Simulation summary

We ran PBEsol on Cu$_{2}$CoHfSe$_{4}$ (I$\bar{4}$2m, #121) and found that its volume of the conventional unit cell is 345.4 Å³ and its number of atoms in the cell is 16.

When La$_{2}$Rh$_{2}$Cd (P4/mbm, #127) is calculated with PBEsol, the unit-cell volume (Z = 2) is 224.1 Å³.

We ran r²SCAN on Mn$_{4}$Co$_{3}$Rh (I4/mmm, #139) and found that its unit cell volume (16 atoms) is 193.8 Å³.

We ran PET-OMAD-S (machine-learned potential) on PbCd$_{4}$S$_{4}$Se (I$\bar{4}$m2, #119) and found that its unit cell volume is 544.0 Å³, its number of formula units Z is 2 and its volume per atom is 27.20 Å³.

We ran PBEsol on Sr$_{3}$OS$_{2}$ (P$\bar{3}$m1, #164) and found that its volume of the unit cell is 138.6 Å³ and its number of atoms in the cell is 6.

When MgAgSn$_{2}$ (P4/mmm, #123) is calculated with rMS-RPBEl, the volume of the unit cell (Z = 1) is 90.12 Å³.

We ran PET-OMAD-S (machine-learned potential) on MgRh$_{4}$In$_{3}$ (Cmmm, #65) and found that its unit-cell volume (Z = 2) is 253.5 Å³.

We ran MACE-MPA-0 (machine-learned potential) on MnCoPtNi (Imma) and found that its cell volume (16 atoms) is 207.2 Å³ and its volume per atom is 12.95 Å³.

We ran r²SCAN+rVV10 on Ga$_{2}$Te (P$\bar{3}$m1, #164) and found that its unit-cell volume (Z = 1) is 70.77 Å³ and its volume per atom is 23.59 Å³.

We ran BEEF-vdW on Ti4SnSiN2 (P-6m2) and found that its volume of the conventional unit cell is 108.0 Å³ and its number of atoms in the cell is 8.

When Nb$_{8}$Rh (Fmmm, #69) is calculated with SCAN+rVV10, the cell volume (Z = 4) is 617.9 Å³.

We ran r²SCAN+rVV10 on Cr2GeTe3 (P63/mmc) and found that its conventional cell volume is 289.2 Å³ and its number of formula units Z is 2.

We ran PET-OMAD-S (machine-learned potential) on ordered PbS0.25Se0.25Te0.5 (P4/mmm, No. 123) and found that its unit cell volume is 244.2 Å³, its number of atoms in the cell is 8 and its volume per atom is 30.52 Å³.

When SrPbAl2O6 (Fm-3m) is calculated with MACE-MPA-0 (machine-learned potential), the unit cell volume is 450.1 Å³ and the number of atoms in the cell is 40.

When Ta$_{4}$Ge$_{3}$C (Pm, #6) is calculated with PBE, the conventional cell volume (8 atoms) is 131.5 Å³.

We ran r²SCAN on ZrAgGe2 (P4/nmm) and found that its unit cell volume (8 atoms) is 144.5 Å³ and its volume per atom is 18.06 Å³.

When Nb$_{2}$Co$_{3}$Mo (R$\bar{3}$m, #166) is calculated with HISS, the conventional cell volume (hexagonal axes, 18 atoms) is 240.1 Å³.

We ran PBEsol on Cu4Al3GaGe4 (I4mm) and found that its unit cell volume (24 atoms) is 371.1 Å³ and its volume per atom is 15.46 Å³.

When hexagonal dysprosium sesquioxide is calculated with r²SCAN, the conventional cell volume (5 atoms) is 67.25 Å³.

When Y$_{2}$CuAl (Fm$\bar{3}$m, #225) is calculated with LDA, the unit cell volume is 338.2 Å³ and the number of atoms in the cell is 16.

We ran r²SCAN on CdCrF$_{6}$ (R$\bar{3}$, #148) and found that its unit cell volume (hexagonal axes) is 319.5 Å³ and its number of atoms in the cell is 24.

When SrMgAg$_{2}$Ga$_{2}$ (P$\bar{3}$m1, #164) is calculated with r²SCAN, the unit cell volume (6 atoms) is 131.6 Å³.

We ran SevenNet-0 (machine-learned potential) on Pd$_{4}$Ag$_{2}$Hg (Immm, #71) and found that its unit cell volume (14 atoms) is 237.1 Å³.

We ran LDA on tetragonal silver gallium disulfide and found that its volume of the unit cell (Z = 4) is 325.2 Å³.